At the r²SCAN+U level, CaMn2O4 [Fddd, #70] shows a formation energy relative to the convex hull of 50 meV atom⁻¹ and a mass density of 4.30 g/cc. Experimentally, CaMn2O4 (marokite, Pbcm) has a density of 4.63 g/cm³ (single crystal, X-ray density). According to DFT-r2SCAN, La3AgO6 [P2/m, #10] has a formation energy relative to the convex hull of 0.0 meV atom⁻¹, a cohesive energy of 6.03 eV per atom and a mass density of 6.65 g/cc. According to r²SCAN+rVV10, MnThTe3 [Cmcm] has a formation energy relative to the convex hull of 0.0 meV atom⁻¹, a cohesive energy of 4.57 eV per atom, a mass density of 7.57 g/cc and a formation enthalpy with spin-orbit coupling of -1.093 eV per atom. According to DFT-r2SCAN, Hf2WO4(PO4)2 [Pbcn, #60] has a formation energy relative to the convex hull of 0.0 meV atom⁻¹, a cohesive energy of 6.55 eV per atom, a mass density of 4.99 g/cc and a formation enthalpy with spin-orbit coupling of -2.926 eV per atom.